[r²SCAN] Al2CuO4 (space group No. 8), at T = 600 K: frequency at 50% cumulative lattice thermal conductivity = 71 cm-1, frequency at 90% cumulative lattice thermal conductivity = 303 cm-1
[GGA-PBEsol] AuCsS (space group No. 63): lowest zone-center optical phonon frequency (negative if imaginary) = 24.20 cm-1, ε_∞ (isotropic average) = 4.599, polarization-averaged long-wavelength refractive index = 2.144
[r2SCAN+rVV10] Pb3S8Sn2Yb (space group No. 1): heat of formation = -0.8 eV per atom
[r2SCAN+rVV10] Ba5Ta4O15 (space group P-3m1): theoretical smallest valence-to-conduction band separation at the same k-point = 3.60 eV
[r²SCAN] MgO4Te (space group No. 13), at T = 300 K: size of cubic forces relative to harmonic forces in per cent for classical thermal motion = 13, four-phonon share of heat-carrying phonon scattering in per cent = 3, percent of lattice heat conduction due to interband phonon tunneling = 2
[r²SCAN] CeRuPO (space group P4/nmm): heat of formation = -2.2 eV per atom
[r²SCAN] Gd2Co3Zn14 (space group R-3m) (remark: metallic, and in good metals electrons carry most of the heat): ratio of bulk to shear moduli (K/G) = 1.82, longitudinal wave speed c_L = 4.63 km/s, transverse sound velocity = 2.61 km/s, average sound velocity = 2.90 km/s, Debye characteristic temperature = 350 K, minimum lattice thermal conductivity = 0.90 W/mK
[HSE06] CuNiCrO4 (space group Imma): magnitude of the largest Cr magnetic moment within atomic spheres = 2.32 μB, magnitude of the largest Ni magnetic moment within atomic spheres = 1.25 μB, magnitude of the largest Cu magnetic moment within atomic spheres = 0.76 μB, magnitude of the largest O magnetic moment within atomic spheres = 0.16 μB